{"compound": "Bi2GaZr6", "space_group": "#189", "method": "PBEsol+SOC", "intrinsic resistivity at 300 K [μΩ cm]": 49}
{"compound": "FeB-type HfSi", "space_group": "Pnma", "method": "DFT (PBEsol)", "intrinsic resistivity at 300 K [μΩ cm]": 18}
{"compound": "PdRu", "space_group": "#166", "method": "DFT (PBEsol)", "intrinsic resistivity at 300 K [μΩ cm]": 14}
{"compound": "MnPd2Pt5", "space_group": "I4/mmm", "method": "DFT (PBEsol)", "intrinsic resistivity at 300 K [μΩ cm]": 11}
{"compound": "Zr2AlC", "space_group": "R-3m", "system": "on the lattice of Zr2GaC", "method": "DFT (PBEsol)", "intrinsic resistivity at 300 K [μΩ cm]": 22}
{"compound": "InIr2Ta", "space_group": "#139", "method": "DFT (PBEsol)", "intrinsic resistivity at 300 K [μΩ cm]": 27}
{"compound": "L12 NbRu3", "method": "r2SCAN meta-GGA", "intrinsic resistivity at 300 K [μΩ cm]": 13}
{"compound": "AlB2-type HfB2", "space_group": "P6/mmm", "method": "r2SCAN meta-GGA", "intrinsic resistivity at 300 K [μΩ cm]": 5, "lab value": "resistivity = 8.8 μΩ cm (293 K)"}
{"compound": "BaPdPtSb2", "space_group": "I4/mmm", "method": "r2SCAN meta-GGA", "intrinsic resistivity at 300 K [μΩ cm]": 36}
{"compound": "Fe6Ga", "space_group": "#166", "method": "DFT (PBEsol)", "intrinsic resistivity at 300 K [μΩ cm]": 28}
{"compound": "AlCu2Ti", "space_group": "#99", "method": "DFT (PBEsol)", "intrinsic resistivity at 300 K [μΩ cm]": 23}
{"compound": "BaNi2Ga", "space_group": "R-3m", "method": "r2SCAN meta-GGA", "intrinsic resistivity at 300 K [μΩ cm]": 24}
{"compound": "Pd2Ta", "space_group": "#71", "method": "DFT (PBEsol)", "intrinsic resistivity at 300 K [μΩ cm]": 14}
{"compound": "AgBaZn", "space_group": "#187", "method": "r2SCAN meta-GGA", "intrinsic resistivity at 300 K [μΩ cm]": 24}
{"compound": "AgMg6Sn", "space_group": "#123", "method": "DFT (PBEsol)", "intrinsic resistivity at 300 K [μΩ cm]": 9}
{"compound": "ordered ZrSb0.5P0.5", "space_group": "#194", "method": "r2SCAN meta-GGA", "intrinsic resistivity at 300 K [μΩ cm]": 30}
{"compound": "AsCrNi", "space_group": "#189", "method": "DFT (PBEsol)", "intrinsic resistivity at 300 K [μΩ cm]": 91}
{"compound": "IrRh", "space_group": "#59", "method": "DFT (PBEsol)", "intrinsic resistivity at 300 K [μΩ cm]": 6}
{"compound": "B2 TiRu", "space_group": "Pm-3m", "method": "r2SCAN meta-GGA", "intrinsic resistivity at 300 K [μΩ cm]": 5}
{"compound": "H4Li4Rh", "space_group": "#87", "method": "r2SCAN meta-GGA", "intrinsic resistivity at 300 K [μΩ cm]": 16}